monoclinic Ga2S3 (Cc), electrons; HSE06 + SOC; maximum PF/τ at 300 K with a Seebeck coefficient of at least 100 μV/K in magnitude 2.1 ×10¹⁰ W/(m K² s); maximum PF/τ at 600 K with a Seebeck coefficient of at least 100 μV/K in magnitude 5.9 ×10¹⁰ W/(m K² s)
K$_2$CuP (Cmcm, no. 63), electrons as charge carriers; r2SCAN + SOC; maximum PF/τ at 300 K 3.9 ×10¹⁰ W/(m K² s); maximum PF/τ at 600 K 12 ×10¹⁰ W/(m K² s); maximum PF/τ at 900 K 25 ×10¹⁰ W/(m K² s)
Ba$_3$Ti$_3$O$_6$(BO$_3$)$_2$ (P-62m, no. 189), electrons as charge carriers; r2SCAN + SOC; maximum PF/τ at 300 K 6.9 ×10¹⁰ W/(m K² s); maximum PF/τ at 600 K 15 ×10¹⁰ W/(m K² s); maximum PF/τ at 900 K 19 ×10¹⁰ W/(m K² s)
Sr$_4$CaTe$_5$ (I4/mmm, no. 139), electrons as charge carriers; r2SCAN + SOC; maximum PF/τ at 300 K 9.8 ×10¹⁰ W/(m K² s); maximum PF/τ at 600 K 26 ×10¹⁰ W/(m K² s); maximum PF/τ at 900 K 46 ×10¹⁰ W/(m K² s)
Y2GeNbN5 (Cmc21), holes; HSE06 + SOC; maximum PF/τ at 300 K 5.2 ×10¹⁰ W/(m K² s); maximum PF/τ at 600 K 15 ×10¹⁰ W/(m K² s); maximum PF/τ at 900 K 25 ×10¹⁰ W/(m K² s)
Pd$_3$P$_2$Se$_6$S$_2$ (P-3m1, no. 164), electrons as charge carriers; r2SCAN + SOC; maximum PF/τ at 300 K 13 ×10¹⁰ W/(m K² s); maximum PF/τ at 600 K 28 ×10¹⁰ W/(m K² s); maximum PF/τ at 900 K 39 ×10¹⁰ W/(m K² s)
HfAuGa (P-6m2, no. 187), electrons as charge carriers; r2SCAN + SOC (remark: The undoped crystal's own electrons and holes change the coefficient by 10 μV/K or more up to 10²¹ per cm³ at 300 K, up to 10²¹ at 600 K and up to 10²¹ at 900 K, and the second set's often at heavier doping and lower temperature too. Those values hang on the overlap, and on giving electrons and holes the same relaxation time. HSE06 gives these bands no gap); maximum PF/τ at 300 K 2.9 ×10¹⁰ W/(m K² s); maximum PF/τ at 600 K 5.3 ×10¹⁰ W/(m K² s); maximum PF/τ at 900 K 5.1 ×10¹⁰ W/(m K² s)
CsPO$_3$ (Pnma, no. 62), electrons as charge carriers; r2SCAN + SOC; maximum PF/τ at 300 K 2.9 ×10¹⁰ W/(m K² s); maximum PF/τ at 600 K 8.3 ×10¹⁰ W/(m K² s); maximum PF/τ at 900 K 15 ×10¹⁰ W/(m K² s)
antiperovskite Sr$_3$PN (Pm-3m, no. 221), positive charge carriers (holes); HSE06 + SOC; maximum PF/τ at 300 K 7.5 ×10¹⁰ W/(m K² s); maximum PF/τ at 600 K 22 ×10¹⁰ W/(m K² s); maximum PF/τ at 900 K 43 ×10¹⁰ W/(m K² s)
Ca$_3$LaP$_2$N (Immm, no. 71), electrons as charge carriers; HSE06 + SOC; maximum PF/τ at 300 K with a Seebeck coefficient of at least 100 μV/K in magnitude 3.7 ×10¹⁰ W/(m K² s); maximum PF/τ at 600 K with a Seebeck coefficient of at least 100 μV/K in magnitude 9.7 ×10¹⁰ W/(m K² s); maximum PF/τ at 900 K with a Seebeck coefficient of at least 100 μV/K in magnitude 21 ×10¹⁰ W/(m K² s)
wurtzite GaN (P6$_3$mc, no. 186), positive charge carriers (holes); r2SCAN + SOC; maximum PF/τ at 300 K 13 ×10¹⁰ W/(m K² s); maximum PF/τ at 600 K 38 ×10¹⁰ W/(m K² s); maximum PF/τ at 900 K 66 ×10¹⁰ W/(m K² s)
GaAl$_3$As$_4$ (P-43m, no. 215), electrons as charge carriers; HSE06 + SOC; maximum PF/τ at 300 K with a Seebeck coefficient of at least 100 μV/K in magnitude 5.6 ×10¹⁰ W/(m K² s); maximum PF/τ at 600 K with a Seebeck coefficient of at least 100 μV/K in magnitude 29 ×10¹⁰ W/(m K² s); maximum PF/τ at 900 K with a Seebeck coefficient of at least 100 μV/K in magnitude 60 ×10¹⁰ W/(m K² s)
ZnAlPSe (R3m), electrons; r2SCAN + SOC; maximum PF/τ at 600 K with a Seebeck coefficient of at least 100 μV/K in magnitude 28 ×10¹⁰ W/(m K² s)
AlTaS$_4$ (P2/m, no. 10), positive charge carriers (holes); r2SCAN + SOC (remark: The undoped crystal's own electrons and holes change the coefficient by 10 μV/K or more up to 10¹⁸ per cm³ at 300 K, up to 10²⁰ at 600 K and up to 10²⁰ at 900 K, and the second set's often at heavier doping and lower temperature too. Those values, of which some even have their sign reversed, hang on the gap, and on giving electrons and holes the same relaxation time. r2SCAN usually makes a gap too narrow. HSE06 gives these bands a gap of 0.55 eV); maximum PF/τ at 300 K 12 ×10¹⁰ W/(m K² s); maximum PF/τ at 600 K 40 ×10¹⁰ W/(m K² s); maximum PF/τ at 900 K 68 ×10¹⁰ W/(m K² s)
SrBi$_2$B$_4$O$_{10}$ (P-1, no. 2), electrons as charge carriers; r2SCAN + SOC (remark: The electrons are so heavy that they may hop rather than move in bands, which the calculation assumes); maximum PF/τ at 300 K 3.9 ×10¹⁰ W/(m K² s); maximum PF/τ at 600 K 3.1 ×10¹⁰ W/(m K² s); maximum PF/τ at 900 K 2.9 ×10¹⁰ W/(m K² s)
La$_2$Ti$_2$O$_5$S$_2$ (I4/mmm, no. 139), positive charge carriers (holes); HSE06 + SOC; maximum PF/τ at 600 K with a Seebeck coefficient of at least 100 μV/K in magnitude 16 ×10¹⁰ W/(m K² s)
Ca$_4$SbAsO (I4mm, no. 107), electrons as charge carriers; r2SCAN + SOC; maximum PF/τ at 300 K 2.9 ×10¹⁰ W/(m K² s); maximum PF/τ at 600 K 9.4 ×10¹⁰ W/(m K² s); maximum PF/τ at 900 K 20 ×10¹⁰ W/(m K² s)
YSc$_3$S$_6$ (P2$_1$/m, no. 11), positive charge carriers (holes); r2SCAN + SOC (remark: The undoped crystal's own electrons and holes change the coefficient by 10 μV/K or more up to 10¹⁸ per cm³ at 900 K, and the second set's often at heavier doping and lower temperature too. Those values hang on the gap, and on giving electrons and holes the same relaxation time. r2SCAN usually makes a gap too narrow. HSE06 gives these bands a gap of 1.55 eV); maximum PF/τ at 300 K 4.6 ×10¹⁰ W/(m K² s); maximum PF/τ at 600 K 10 ×10¹⁰ W/(m K² s); maximum PF/τ at 900 K 15 ×10¹⁰ W/(m K² s)
Mg$_2$TeS (I-42d, no. 122), electrons as charge carriers; r2SCAN + SOC; maximum PF/τ at 300 K 8.7 ×10¹⁰ W/(m K² s); maximum PF/τ at 600 K 27 ×10¹⁰ W/(m K² s); maximum PF/τ at 900 K 47 ×10¹⁰ W/(m K² s)
rock-salt NaH, electrons as charge carriers; HSE06 + SOC; maximum PF/τ at 300 K 17 ×10¹⁰ W/(m K² s); maximum PF/τ at 600 K 46 ×10¹⁰ W/(m K² s); maximum PF/τ at 900 K 83 ×10¹⁰ W/(m K² s)
Ag$_3$SbS$_4$ (I-42m, no. 121), electrons as charge carriers; r2SCAN + SOC (remark: The undoped crystal's own electrons and holes change the coefficient by 10 μV/K or more up to 10¹⁸ per cm³ at 600 K and up to 10¹⁹ at 900 K, and the second set's often at heavier doping and lower temperature too. Those values hang on the gap, and on giving electrons and holes the same relaxation time. r2SCAN usually makes a gap too narrow. HSE06 gives these bands a gap of 1.16 eV); maximum PF/τ at 300 K 1.3 ×10¹⁰ W/(m K² s); maximum PF/τ at 600 K 6.3 ×10¹⁰ W/(m K² s); maximum PF/τ at 900 K 15 ×10¹⁰ W/(m K² s)
Li3NbO4 (Pmn21), electrons; r2SCAN + SOC (remark: The electrons are so heavy that they may hop rather than move in bands, which the calculation assumes); maximum PF/τ at 300 K 9.8 ×10¹⁰ W/(m K² s); maximum PF/τ at 600 K 13 ×10¹⁰ W/(m K² s); maximum PF/τ at 900 K 11 ×10¹⁰ W/(m K² s)
Cl₃RbSr (Pnma, orthorhombic), electron transport; r2SCAN + SOC; maximum PF/τ at 300 K 2.7 ×10¹⁰ W/(m K² s); maximum PF/τ at 600 K 7.4 ×10¹⁰ W/(m K² s); maximum PF/τ at 900 K 13 ×10¹⁰ W/(m K² s)
Ba$_3$WO$_6$ (C2/m, no. 12), positive charge carriers (holes); HSE06 + SOC; maximum PF/τ at 300 K 6.2 ×10¹⁰ W/(m K² s); maximum PF/τ at 600 K 18 ×10¹⁰ W/(m K² s); maximum PF/τ at 900 K 26 ×10¹⁰ W/(m K² s)
3R-MoSeS, positive charge carriers (holes); HSE06 + SOC; maximum PF/τ at 600 K with a Seebeck coefficient of at least 100 μV/K in magnitude 10 ×10¹⁰ W/(m K² s); maximum PF/τ at 900 K with a Seebeck coefficient of at least 100 μV/K in magnitude 21 ×10¹⁰ W/(m K² s)
α-TiNBr, electrons as charge carriers; r2SCAN + SOC (remark: The undoped crystal's own electrons and holes change the coefficient by 10 μV/K or more up to 10¹⁸ per cm³ at 900 K, and the second set's often at heavier doping and lower temperature too. Those values hang on the gap, and on giving electrons and holes the same relaxation time. r2SCAN usually makes a gap too narrow. HSE06 gives these bands a gap of 1.61 eV); maximum PF/τ at 300 K 6.7 ×10¹⁰ W/(m K² s); maximum PF/τ at 600 K 12 ×10¹⁰ W/(m K² s); maximum PF/τ at 900 K 17 ×10¹⁰ W/(m K² s)
Sr$_3$Ga$_2$P$_4$ (C2/c, no. 15), electrons as charge carriers; HSE06 + SOC; maximum PF/τ at 300 K with a Seebeck coefficient of at least 100 μV/K in magnitude 17 ×10¹⁰ W/(m K² s)
In$_2$TeSe$_4$ (I4/m, no. 87), electrons as charge carriers; r2SCAN + SOC; maximum PF/τ at 300 K 12 ×10¹⁰ W/(m K² s); maximum PF/τ at 600 K 32 ×10¹⁰ W/(m K² s); maximum PF/τ at 900 K 51 ×10¹⁰ W/(m K² s)
Cd$_3$BeSe$_4$ (P-43m, no. 215), positive charge carriers (holes); HSE06 + SOC; maximum PF/τ at 300 K 11 ×10¹⁰ W/(m K² s); maximum PF/τ at 600 K 40 ×10¹⁰ W/(m K² s); maximum PF/τ at 900 K 65 ×10¹⁰ W/(m K² s)
LiTcO$_4$·3H$_2$O (P6$_3$mc, no. 186), electrons as charge carriers; HSE06 + SOC (remark: The electrons are so heavy that they may hop rather than move in bands, which the calculation assumes); maximum PF/τ at 300 K 11 ×10¹⁰ W/(m K² s); maximum PF/τ at 600 K 9.4 ×10¹⁰ W/(m K² s); maximum PF/τ at 900 K 7.7 ×10¹⁰ W/(m K² s)
Au$_3$NbTe$_4$ (P-43m, no. 215), positive charge carriers (holes); r2SCAN + SOC (remark: The undoped crystal's own electrons and holes change the coefficient by 10 μV/K or more up to 10¹⁸ per cm³ at 900 K, and the second set's often at heavier doping and lower temperature too. Those values hang on the gap, and on giving electrons and holes the same relaxation time. r2SCAN usually makes a gap too narrow. HSE06 gives these bands a gap of 1.46 eV); maximum PF/τ at 300 K with a Seebeck coefficient of at least 100 μV/K in magnitude 4.5 ×10¹⁰ W/(m K² s); maximum PF/τ at 600 K with a Seebeck coefficient of at least 100 μV/K in magnitude 30 ×10¹⁰ W/(m K² s)
AgHg$_2$AlSe$_4$ (I-42m, no. 121), positive charge carriers (holes); r2SCAN + SOC (remark: The undoped crystal's own electrons and holes change the coefficient by 10 μV/K or more up to 10¹⁹ per cm³ at 600 K and up to 10²⁰ at 900 K, and the second set's often at heavier doping and lower temperature too. Those values, of which some even have their sign reversed, hang on the gap, and on giving electrons and holes the same relaxation time. r2SCAN usually makes a gap too narrow. HSE06 gives these bands a gap of 0.93 eV); maximum PF/τ at 300 K 20 ×10¹⁰ W/(m K² s); maximum PF/τ at 600 K 42 ×10¹⁰ W/(m K² s); maximum PF/τ at 900 K 55 ×10¹⁰ W/(m K² s)